RhSn2 in I4/mcm by vdW-DF3-opt2 => volume of the conventional unit cell 238.2 Å³, number of formula units Z 4
Sr$_3$GeO in Imma by HSE06 => unit cell volume (Z = 4) 516.8 Å³